compound; space group; system; method; result
tetragonal dimolybdenum nitride; -; Mo(3d) photoemission peak, reference: molybdenum, in space group 229; r2SCAN; "binding energy from the Fermi level 228.22 eV; binding energy shift 0.32 eV; initial state part of the shift 0.57 eV; screening part of the shift -0.26 eV"
YRh2Si2; I4/mmm, No. 139; Si(2p3/2) photoemission peak; HSE06; binding energy from the Fermi level 99.16 eV
Mg2Pd; Fd-3m; Pd 3d5/2 core level; HSE06; binding energy from the Fermi level 334.36 eV
Sc6Cu2O; P21/c; Cu 2p core level, reference: copper, in space group 225; r2SCAN; "binding energy from the Fermi level 933.50 eV; binding energy shift 0.80 eV; initial state part of the shift 1.04 eV; screening part of the shift -0.24 eV"